Computed values

CuInTiS4 (Imma)
functional: HSE06 + SOC
S_a (undoped, 300 K): 262 μV/K
S_a (undoped, 600 K): 15 μV/K
S_a (undoped, 900 K): -49 μV/K
S_b (undoped, 300 K): -760 μV/K
S_b (undoped, 600 K): -256 μV/K
S_b (undoped, 900 K): -100 μV/K